{"compound": "monoclinic Zn₂CdMgTe₄", "space_group": "Cm", "method": "optPBE-vdW", "cell volume V [Å³]": 522.5, "number of formula units Z": 2}
{"compound": "orthorhombic Ni₂Ti", "space_group": "Immm", "method": "SevenNet-l3i5 (machine-learned potential)", "remark": "doubtful: it relaxed to a cell whose proportions differ from the given one's by over 8%", "volume of the unit cell [Å³]": 74.02, "number of atoms in the cell": 6}
{"compound": "SrZn2As2", "space_group": "I4/mmm", "method": "BEEF-vdW", "unit cell volume (10 atoms) [Å³]": 227.2, "volume per atom [Å³]": 22.72}
{"compound": "rhombohedral WTl₆O₁₂", "space_group": "R-3", "method": "PBEsol", "volume of the conventional unit cell (hexagonal axes, 57 atoms) [Å³]": 776.3, "volume per atom [Å³]": 13.62}
{"compound": "orthorhombic In₂CoZr₄Hf₂", "space_group": "Amm2", "method": "r2SCAN", "volume of the unit cell [Å³]": 381.7, "number of atoms in the cell": 18, "volume per atom [Å³]": 21.21}
{"compound": "tetragonal RuNi₂Mo", "space_group": "P4/mmm", "method": "PBEsol", "unit cell volume (4 atoms) [Å³]": 49.39}
{"compound": "NdPO4", "space_group": "C222", "method": "r2SCAN", "volume of the unit cell [Å³]": 871.8, "number of formula units Z": 10}
{"compound": "Sr2BiTaO6", "space_group": "Amm2", "method": "PBEsol", "conventional cell volume (Z = 2) [Å³]": 328.5}
{"compound": "cubic SnCs₄O₄", "space_group": "P-43n", "method": "r2SCAN", "volume of the unit cell [Å³]": 1812, "number of atoms in the cell": 72}
{"compound": "monoclinic Co₂NiSrF₈", "space_group": "P2/m", "method": "r2SCAN+U", "cell volume V [Å³]": 157.1, "number of formula units Z": 1}
{"compound": "face-centered cubic Mo", "method": "PBE", "unit-cell volume [Å³]": 64.01, "number of atoms in the cell": 4}
{"compound": "monoclinic ordered Ga₀.₁₂₅Al₀.₈₇₅N", "space_group": "Cm", "method": "r2SCAN", "conventional cell volume [Å³]": 337.0, "number of atoms in the cell": 32}
{"compound": "SrIr2O6", "space_group": "P-31m", "method": "MACE-MPA-0 (machine-learned potential)", "unit cell volume (Z = 1) [Å³]": 131.7}
{"compound": "SiSe2", "space_group": "Ibam", "method": "MACE-MPA-0+D3(BJ) (machine-learned potential)", "volume of the conventional unit cell [Å³]": 342.6, "number of atoms in the cell": 12}
{"compound": "tetragonal InMg₂Sc", "space_group": "P4/mmm", "method": "r2SCAN", "unit cell volume [Å³]": 87.88, "number of atoms in the cell": 4}
{"compound": "orthorhombic Ti₁₀Ge₅Si", "space_group": "Amm2", "method": "PET-OMAD-S (machine-learned potential)", "cell volume [Å³]": 497.8, "number of formula units Z": 2}
{"compound": "rhombohedral CdSr₃NaAsS₃", "space_group": "R3m", "method": "r2SCAN", "unit-cell volume (hexagonal axes) [Å³]": 712.3, "number of formula units Z": 3, "volume per atom [Å³]": 26.38}
{"compound": "Cu4Te2SeS", "space_group": "I-42m", "method": "r2SCAN", "volume of the conventional unit cell [Å³]": 343.8, "number of atoms in the cell": 16, "volume per atom [Å³]": 21.49}
{"compound": "tetragonal Ac₂LiNaO₂Te₂", "space_group": "P4/nmm", "method": "r2SCAN+rVV10", "volume of the unit cell [Å³]": 385.1, "number of formula units Z": 2}
{"compound": "hexagonal NiSi", "space_group": "P6₃/mmc", "method": "GFN1-xTB (tight binding)", "volume of the unit cell (4 atoms) [Å³]": 65.91, "volume per atom [Å³]": 16.48}
{"compound": "cinnabar-type HgSe", "method": "rev-vdW-DF2", "unit-cell volume (Z = 3) [Å³]": 161.0}
{"compound": "Sr2ZrTiO6", "space_group": "P4/mmm", "method": "PBEsol", "cell volume [Å³]": 129.9, "number of atoms in the cell": 10, "volume per atom [Å³]": 12.99}
{"compound": "orthorhombic Sn₃SiO₁₂P₂", "space_group": "P2₁2₁2₁", "method": "r2SCAN", "unit cell volume [Å³]": 1002, "number of atoms in the cell": 72}
{"compound": "hcp Sc", "space_group": "P6₃/mmc", "method": "r2SCAN", "conventional cell volume (2 atoms) [Å³]": 49.80}